HSE gives CdZn₃SeTe₃ (No. 38) a volume of 29.0 Å³/atom. r²SCAN+rVV10 gives Ba₂MnB₂O₆ (No. 166) (remark: not the ground state) a volume of 12.7 Å³/atom. r²SCAN predicts that La₃Sn₂ (No. 127) has a volume of 33.7 Å³/atom. r²SCAN predicts that KLi₂Ag₂NBr₂ (No. 166) has a volume of 20.2 Å³/atom. r²SCAN+U predicts that MnFeSi2O6 (C2/c) has a volume of 11.5 Å³/atom. HSE gives Pt₈Ag (No. 139) a volume of 15.3 Å³/atom. r²SCAN+rVV10 predicts that Ba₂YUS₆ (No. 14) has a volume of 27.2 Å³/atom. r²SCAN gives LiNbO3-type ZnTiO₃ (No. 161) (uniaxial strain ∥ [0001]: +3.6%) a volume of 10.5 Å³/atom. r²SCAN+U+rVV10 predicts that MnMo2F12 (P-1) has a volume of 13.4 Å³/atom. HSE predicts that Tl2SnPbSe3 (Cm) has a volume of 31.4 Å³/atom. r²SCAN predicts that NaLa2TaO6 (P21/c) has a volume of 13.8 Å³/atom. GGA-PBEsol gives WPd₃ (No. 139) (P = 10 GPa) a volume of 14.0 Å³/atom.